DFT results

NiSbSe in Pmn2_1, No. 31, at the lattice parameters of CuSbSe by PBEsol+DMFT -> electronic heat capacity coefficient 7.035 mJ/(mol K²)
FeN in I4/mmm, No. 139 by PBEsol+DMFT -> electronic heat capacity coefficient 65.76 mJ/(mol K²)
Ni4Pd3Pt in I4/mmm, No. 139, (001) biaxial strain, ε = -3% by PBEsol+DMFT -> electronic heat capacity coefficient 80.88 mJ/(mol K²)
Co3Cu2Al2 in R3m by PBEsol+DMFT -> electronic heat capacity coefficient 64.995 mJ/(mol K²)
Sc6IrCo5 in Cmmm, (010) surface, 6.6 Å film by PBEsol+DMFT -> electronic heat capacity coefficient 56.05 mJ/(mol K²)
Zn3NbAu4 in P4/mmm by PBEsol+DMFT -> electronic heat capacity coefficient 8.032 mJ/(mol K²)
La2OsRhSi4 in Amm2, -2% uniaxial strain along [100] by PBEsol+DMFT -> electronic heat capacity coefficient 9.112 mJ/(mol K²)
Ti4SnSb in P-6m2 by PBEsol+DMFT -> electronic heat capacity coefficient 27.618 mJ/(mol K²)
Ti3Sc2N4 in P-3m1, No. 164, at the lattice parameters of Sc2Hf3N4 by PBEsol+DMFT -> electronic heat capacity coefficient 15.021 mJ/(mol K²)
L12 Al3Ti in Pm-3m, No. 221, +1.5% shear, axes [110] and [001] by PBEsol+DMFT -> electronic heat capacity coefficient 6.028 mJ/(mol K²)
TiHoGe (100) surface in P4/nmm, No. 129, 4.0 Å slab by PBEsol+DMFT -> electronic heat capacity coefficient 23.988 mJ/(mol K²)
Nb2CuO6, film, in (100) orientation,, ca. 11 Å thick, in the ordered crystal's own setting, outermost O sites occupied by S by PBEsol+DMFT -> electronic heat capacity coefficient 8.487 mJ/(mol K²)